Simulation summary

| Crystal | Symmetry | Functional | R at λ = 450 nm [%] | R at λ = 550 nm [%] | R at λ = 633 nm [%] | R at λ = 650 nm [%] |
|---|---|---|---|---|---|---|
| monoclinic In6Sn5 | C2/m, No. 12 | r2SCAN | 82 | 82 | 83 | 83 |
| hexagonal ZrCuAl | P-62m, No. 189 | r2SCAN | 54 | 55 | 55 | 55 |